Within DFT (PBEsol), Al3MoSc2 [R-3m, no. 166] is found to have a cell volume V (hexagonal axes, Z = 3) of 319.3 Å³.

Within DFT (PBEsol), RbLi2AcBi2 [P-3m1] is found to have a conventional cell volume (Z = 1) of 195.4 Å³.

BiAgK2 [Cmcm, no. 63] was studied in r²SCAN+rVV10, where its volume of the conventional unit cell equals 556.8 Å³, its number of formula units Z equals 4 and its volume per atom equals 34.80 Å³.

Within r²SCAN+rVV10, InAgI4 [I-4, no. 82] is found to have a volume of the conventional unit cell (12 atoms) of 480.1 Å³.

Within HSE06 hybrid DFT, LiSmMo2O8 [P1] is found to have a unit cell volume of 155.0 Å³ and a number of formula units Z of 1.

Within PET-OMat-S (machine-learned potential), Pd2Cd5Cu [Cmmm] (remark: doubtful: it relaxed to a cell whose proportions differ from the given one's by over 8%) is found to have a unit cell volume (Z = 2) of 291.3 Å³ and a volume per atom of 18.21 Å³.

Within r2SCAN meta-GGA, lanthanum sulphate (La2(SO4)3) [C2/c, no. 15] is found to have a unit cell volume of 1006 Å³ and a number of atoms in the cell of 68.

Within MACE-MPA-0+D3(BJ) (machine-learned potential), LiCH3S3 [Pna21] is found to have a cell volume (Z = 4) of 548.6 Å³.

antifluorite dilithium telluride was studied in revPBE+D3, where its unit cell volume equals 247.0 Å³, its number of atoms in the cell equals 12 and its volume per atom equals 20.58 Å³.

GaBO3 [R-3c] was studied in r2SCAN meta-GGA, where its unit cell volume (hexagonal axes, 30 atoms) equals 221.1 Å³.

Within DFT-LDA, Cd2SeTe [P3m1, no. 156] is found to have a unit cell volume (4 atoms) of 121.0 Å³.

Ta3InN6 [R3, no. 146] was studied in r2SCAN meta-GGA, where its volume of the unit cell (hexagonal axes) equals 358.2 Å³ and its number of formula units Z equals 3.

Within DFT (PBEsol), AgLuSSe [C2/m, no. 12] is found to have a volume of the unit cell of 366.7 Å³ and a number of atoms in the cell of 16.

Within rVV10, SiTeH2 [Cm, no. 8] is found to have a unit-cell volume of 184.3 Å³ and a number of atoms in the cell of 8.

Ni3O4 spinel was studied in r2SCAN meta-GGA, where its unit-cell volume (Z = 8) equals 518.1 Å³ and its volume per atom equals 9.252 Å³.

Within r2SCAN meta-GGA, Pb6ThLa [P4/mmm, no. 123] is found to have a conventional cell volume (Z = 1) of 238.7 Å³ and a volume per atom of 29.84 Å³.